Computed values

Crystal & Space group & Theory & Result \\
\hline
cobalt silicide CoSi & Pmmn & PET-OMat-S (machine-learned potential) & unit-cell volume 44.67 Å³; number of formula units Z 2 \\
TeO$_{2}$Br$_{2}$ & P4/mmm & DFT (PBEsol) & unit-cell volume 120.1 Å³; number of atoms in the cell 5 \\
indium gallium antimonide InGa$_{2}$Sb$_{3}$ & C222$_{1}$ & DFT (PBEsol) & unit-cell volume 731.4 Å³; number of formula units Z 4; volume per atom 30.47 Å³ \\
CuGa$_{3}$P$_{2}$S$_{2}$ & P$\bar{4}$m2 & DFT (r2SCAN) & unit-cell volume 155.5 Å³; number of atoms in the cell 8 \\